Mn1 Se2 Tl1 (space group R3̄m)
functional: r2SCAN meta-GGA
electrons per atom (filled shells, Tl 6s): 1.8
band centre from the Fermi level (filled shells, Tl 6s): -5.08 eV
electrons per atom (filled shells, Tl 6p): 1.1
electrons per atom (filled shells, Mn 3d): 5.3
band centre from the Fermi level (filled shells, Mn 3d): -3.45 eV
electrons per atom (filled shells, Se 4p): 4.7

Ce2 Ga10 Ni1 (space group I4/mmm)
functional: r2SCAN meta-GGA
electrons per atom (filled shells, Ce 5d): 2.1
band centre from the Fermi level (filled shells, Ce 5d): -2.95 eV
electrons per atom (filled shells, Ce 4f): 1.2
band centre from the Fermi level (filled shells, Ce 4f): -0.52 eV
electrons per atom (filled shells, Ni 3d): 8.9
band centre from the Fermi level (filled shells, Ni 3d): -2.27 eV

Ag3 F4 K1 (space group Pm3̄n)
functional: r2SCAN meta-GGA
electrons per atom (filled shells, K 3p): 6.0
band centre from the valence band top (filled shells, K 3p): -12.61 eV
electrons per atom (filled shells, Ag 4d): 9.9
band centre from the valence band top (filled shells, Ag 4d): -2.12 eV
electrons per atom (filled shells, F 2p): 5.7
band centre from the valence band top (filled shells, F 2p): -4.31 eV

Cr1 Ge1 Ir1 O6 (space group P4₂nm)
functional: r2SCAN+U
electrons per atom (filled shells, Ir 5d): 6.4
band centre from the valence band top (filled shells, Ir 5d): -3.85 eV
electrons per atom (filled shells, O 2p): 4.9
band centre from the valence band top (filled shells, O 2p): -4.13 eV